Calculated properties

compound & symmetry & system & theory & remark & result \\
\hline
NiInTeO$_6$ & P4$_2$nm, no. 102 & 300 K & r2SCAN+U & - & a-axis phonon thermal conductivity κ$_{ph}$ 8.6 W/(m·K); κ$_L$ along b 8.6 W/(m·K); κ$_L$ along c 8.1 W/(m·K) \\
ZrCr$_5$P$_3$(211) slab & P2$_1$/m, no. 11 & - & DFT (r2SCAN) & - & work function φ 4.32 eV \\
Sr$_2$GaGe$_3$ & Cm, no. 8 & - & DFT (r2SCAN) & - & bare Drude plasma energy 3.20 eV; lowest principal unscreened plasma frequency 2.75 eV; lowest-energy plasmon 13.50 eV; onset of interband transitions 0.33 eV; opaque-surface solar absorptance α$_{sol}$ 59 %; VLT (10 nm film) 30 % \\
CsRbCu$_2$S$_2$ & P2$_1$/m, no. 11 & - & r2SCAN+rVV10 & - & E$_{form}$ -0.87 eV/atom \\
Sr$_2$MgH$_6$ & P-3m1, no. 164 & electron carriers & HSE06+SOC & - & thermopower at 300 K for a doping level of 1e+18 cm⁻³ -544 μV K⁻¹; thermopower at 300 K for a doping level of 1e+19 cm⁻³ -348 μV K⁻¹; thermopower at 300 K for a doping level of 1e+20 cm⁻³ -163 μV K⁻¹; thermopower at 300 K for a doping level of 1e+21 cm⁻³ -46 μV K⁻¹ \\
KPbBiSe$_3$ & P2$_1$/m, no. 11 & - & r2SCAN+rVV10 shifted to the HSE06 gap & - & computed offset of the absorption onset above the band gap 0.36 eV; absorption threshold for vertical transitions at α = 10 μm⁻¹ 2.26 eV; direct-transition absorption coefficient α(589 nm) 3.4 per μm; η$_{max}$ of an ideal 0.5 μm thick solar cell (direct transitions only) 20.3 % \\
C$_7$H$_5$FO$_2$ & P2$_1$/c, no. 14 & - & r2SCAN+rVV10 & - & E$_{hull}$ 224 meV atom⁻¹; cohesion energy 5.26 eV/atom; calculated density 1.58 g/cm^3 \\
α-ThSiO$_4$(100) deposited on cubic KBr(110) & - & - & r2SCAN+rVV10 with HSE06 band edges & - & band offset VBM(ThSiO$_4$) − VBM(KBr) -0.45 eV; band offset CBM(ThSiO$_4$) − CBM(KBr) 0.83 eV \\
V$_2$Pd$_3$(101) slab & I4/mmm, no. 139 & terminated by Pd over Pd and V and, on the other side, terminated by Pd over V & DFT (r2SCAN) & - & average surface formation energy 1.99 J m-2; average isotropic surface stress (positive = tensile) 1.2 N/m \\
IrF$_3$ & R-3c, no. 167 & p-type conduction & r2SCAN+SOC & The undoped crystal's own electrons and holes change the coefficient by 10 μV/K or more up to 10¹⁸ per cm³ at 900 K, and the second set's often at heavier doping and lower temperature too. Those values hang on the gap, and on giving electrons and holes the same relaxation time. r2SCAN usually makes a gap too narrow. HSE06 gives these bands a gap of 3.11 eV & thermopower at 300 K for a doping level of 1e+18 cm⁻³ 667 μV K⁻¹; thermopower at 300 K for a doping level of 1e+19 cm⁻³ 469 μV K⁻¹; thermopower at 300 K for a doping level of 1e+20 cm⁻³ 278 μV K⁻¹; thermopower at 300 K for a doping level of 1e+21 cm⁻³ 132 μV K⁻¹ \\
Ti$_6$InGa$_2$ & P4$_2$/mnm, no. 136 & - & DFT (r2SCAN) & - & 4s orbital population per Ga atom (occupied states) 1.2; gallium 4s band centre (filled states only, Fermi level at zero) -6.78 eV; 4p orbital population per Ga atom (occupied states) 2.6; gallium 4p band centre (filled states only, Fermi level at zero) -2.69 eV \\
ordered In$_{0.875}$Ga$_{0.125}$As & P2, no. 3 & point defect Sn$_{As}$ (site 4 of 4), site fraction 1/16 & DFT-PBEsol & - & a-axis lattice constant 8.587 angstrom; lattice parameter b 6.059 angstrom; c-axis lattice parameter 9.613 angstrom; average distance from the impurity site to the 4 nearest atoms 2.717 angstrom; per-atom volume change ΔV/V$_0$ 1.346 % \\